| Formula | Space group | Theory | Result |
|---|---|---|---|
| Ca2Rh2Ga3 | C2/m, No. 12 | r²SCAN | elastic constant (C44) 80.0 GPa; elastic constant (C55) 39.7 GPa; elastic constant (C66) 29.8 GPa; elastic constant (C15) -3.1 GPa; elastic constant (C25) 10.1 GPa; elastic constant (C35) 26.3 GPa |
| ordered BiIn2.25Ga0.75S6 | Pm, No. 6 | r2SCAN shifted to the HSE06 gap + spin-orbit coupling | calculated onset above band gap 0.10 eV; onset of direct absorption at 10 per μm 2.79 eV; direct absorption at 589 nm 0.00 per μm; efficiency of an ideal solar cell 0.5 μm thick by direct absorption 12.9 % |
| Fe6SiAs2 | P-62m, No. 189 | r2SCAN with spin-orbit coupling in second variation | orbital moment of the most magnetic atom in r2SCAN 0.052 μB |
| Si2P2H7 | P-1, No. 2 | r²SCAN | volume 15.4 Å³ per atom |
| BiCdO2Cl | P2_1/m, No. 11 | r2SCAN+rVV10 | calculated least direct gap 3.57 eV |
| L11 PtCu | R-3m, No. 166 | PBEsol + spin-orbit coupling | superconducting temperature at other mu star (0.10) 0.00 K; superconducting temperature at other mu star (0.16) 0.00 K |
| WPd2Cu | P4/mmm | r²SCAN | states at Fermi level with spin-orbit coupling 0.47 per eV per atom |
| BaCe2CoN4 | Cmcm, No. 63 | r2SCAN shifted to the HSE06 gap | calculated onset above band gap 0.04 eV; onset of direct absorption at 10 per μm 1.72 eV; direct absorption at 589 nm 22 per μm; efficiency of an ideal solar cell 0.5 μm thick by direct absorption 30.6 % |